First-principles data

We ran r2SCAN+rVV10 on orthorhombic AuPuRbSe$_3$ (space group Cmcm) and found that its energy above hull (E$_{hull}$) is 0.0 meV atom⁻¹, its cohesive energy of the solid is 4.01 eV/atom, its density ρ is 7.57 g/cm^3 and its formation energy with SOC is -1.281 eV/atom.
We ran DFT (r2SCAN) on orthorhombic Ag$_2$La$_3$Rh$_2$Si$_4$ (space group Immm) and found that its Im ε$_{inter}$ at ħω = 3 eV is 9.8 and its Im ε$_{inter}$ at ħω = 5 eV is 8.0.
When hole carriers in orthorhombic AlBCaO$_4$ (space group Ccc2) is calculated with HSE06+SOC (remark: The holes are so heavy that they may hop rather than move in bands, which the calculation assumes), the (S²σ/τ)_max at T = 300 K is 4.0 ×10¹⁰ W/(m K² s), the (S²σ/τ)_max at T = 600 K is 6.2 ×10¹⁰ W/(m K² s) and the (S²σ/τ)_max at T = 900 K is 7.1 ×10¹⁰ W/(m K² s).
We ran DFT (r2SCAN) on rhombohedral Bi$_2$Zr$_3$ (space group R$\bar{3}$m) and found that its DOS within ~0.2 eV of E$_F$ is 0.781 states/eV per atom.
We ran r2SCAN+D3(BJ)-ATM on orthorhombic Hf$_2$O$_8$SnTi (space group Cmm2) and found that its directionally averaged hole effective mass (harmonic mean) is 1.910 mₑ.
We ran dielectric-dependent PBE0 on a-Ca$_{0.6}$Ga$_{0.4}$O$_{1.2}$ deposited on monolayer MoS$_2$ (remark: a learned potential made the glass; this method failed its lab check) and found that its calculated dielectric film band gap (E$_g$) is 5.420 eV.
We ran DFT (r2SCAN) on cubic CuMn$_2$Se$_4$ (space group Fd$\bar{3}$m) and found that its nearest-neighbour Cu–Se distance is 2.38 Å and its nearest-neighbour Mn–Se distance is 2.55 Å.
When Ba2W2N5 (space group C2/m) is calculated with DFT (r2SCAN), the visible light transmittance of a 10 nm film is 62 %, the hyperbolic spectral bandwidth Δ(ħω) is 0.57 eV and the average imaginary part of the interband relative permittivity (800–2500 nm) is 1.4.
We ran DFT (r2SCAN) on monoclinic Ca$_3$Cu$_2$Ni$_4$ (space group C2/m) and found that its nearest-neighbour Ni–Cu distance is 2.38 Å, its Ni–Ni nearest-neighbor distance is 2.40 Å and its nearest-neighbour Ca–Ni distance is 2.67 Å.
When holes in CaAg2Te2 (space group P-3m1) is calculated with r2SCAN+SOC, the thermoelectric power (TEP) at 900 K with doping of 1e+18 per cubic centimetre is 617 μV/K, the thermoelectric power (TEP) at 900 K with doping of 1e+19 per cubic centimetre is 422 μV/K, the thermoelectric power (TEP) at 900 K with doping of 1e+20 per cubic centimetre is 241 μV/K and the thermoelectric power (TEP) at 900 K with doping of 1e+21 per cubic centimetre is 91 μV/K.
We ran DFT (r2SCAN) on hexagonal AlB$_2$ (space group P6/mmm) and found that its average on-site force constant of Al is 119 N/m and its average on-site force constant of B is 289 N/m.
We ran revTPSS on trigonal AgB$_2$F$_8$Ni (space group P$\bar{3}$m1) and found that its degree of spin polarisation around E$_F$ is -78.15 % and its largest local magnetic moment (spin contribution) is 1.188 μ_B.
We ran DFT (r2SCAN) on orthorhombic CaO$_6$SrZr$_2$ (space group Cmmm) (remark: has imaginary modes; without LO-TO splitting) and found that its highest-frequency Γ mode without LO–TO splitting is 767 cm⁻¹.
We ran DFT (r2SCAN) on TiFeNiRh (space group Pmmm) and found that its calculated band gap E$_g$ is 0.00 eV.
When MnFe4 (space group I4/m) is calculated with DFT (r2SCAN), the net magnetization is 2.85 μB per atom.
We ran r2SCAN+SOC on trigonal Mn$_2$Ni$_4$Zn$_3$ (space group P$\bar{3}$m1) and found that its Mn orbital magnetic moment (spin quantization axis along [0.12 0.06 1]) is 0.010 μ_B and its Mn orbital magnetic moment (spin quantization axis along [1 0.50 −0.03]) is 0.010 μ_B.
We ran DFT (r2SCAN) on the (100) facet of InAlCl$_4$ (space group #14) (remark: perhaps lowered by a distortion) and found that its surface energy σ is 0.07 J/m^2.
We ran r2SCAN+SOC on n-type carriers in tetragonal Al$_2$S$_3$ and found that its (S²σ/τ)_max at T = 300 K is 6.7 ×10¹⁰ W/(m K² s), its (S²σ/τ)_max at T = 600 K is 20 ×10¹⁰ W/(m K² s) and its (S²σ/τ)_max at T = 900 K is 35 ×10¹⁰ W/(m K² s).
We ran r2SCAN+rVV10 on Ba3Zn2As4 (space group C2/m) and found that its volume-normalised absorption cross-section of a small spherical particle in water over 400–700 nm is 7.1 μm²/μm³ and its volume-normalised absorption cross-section of a small spherical particle in water over 700–1350 nm is 1.1 μm²/μm³.
We ran DFT (r2SCAN) on L21 InPd$_2$Zr and found that its dω_max/dP is 2.4 cm-1/GPa, its mode Grüneisen parameter γ of the highest optical phonon is 2.20, its min. Grüneisen γ (modes ≥ 50 cm-1) is 2.2 and its incompressibility is 151 GPa.
When Zr5Sb (space group Cmmm) is calculated with mBEEF, the DOS within ~0.2 eV of E$_F$ is 1.094 states/eV per atom.
When cubic CMg$_2$Rh$_6$ (space group Fm$\bar{3}$m) is calculated with PET-MAD-S 1.6 (machine-learned potential), the min. optical phonon freq. at Γ (imag. as negative) is 108.4 cm⁻¹.
When orthorhombic Ag$_2$AuCu$_5$ (space group Amm2) is calculated with MACE-MPA-0 (machine-learned potential), the volume is 14.3 A^3/atom.
We ran r2SCAN+SOC on monoclinic C$_{12}$H$_6$Br$_2$Cu$_2$FeN$_8$ (space group C2/c) and found that its VB spin splitting is 0.00 meV, its linear-in-k valence-band spin-splitting parameter is 0.00 eV Å, its conduction-band spin splitting Δ$_c$ is 0.00 meV and its spin-splitting coefficient α$_{CB}$ is 0.00 eV Å.